Calculated properties

When LiNO₃ (R3̄c) is calculated with PBE+D4, the volume of the conventional unit cell (hexagonal axes) is 295.9 Å³ and the number of atoms in the cell is 30.

When Na₂O (P3̄m1) is calculated with r2SCAN meta-GGA, the volume of the conventional unit cell is 55.41 Å³, the number of formula units Z is 1 and the volume per atom is 18.47 Å³.

When K3Co2F7 (I4/mmm) is calculated with r2SCAN meta-GGA, the volume of the conventional unit cell is 347.5 Å³ and the number of formula units Z is 2.

We ran r2SCAN meta-GGA on CaFNaO (P4/mmm) and found that its volume of the conventional unit cell is 53.48 Å³, its number of formula units Z is 1 and its volume per atom is 13.37 Å³.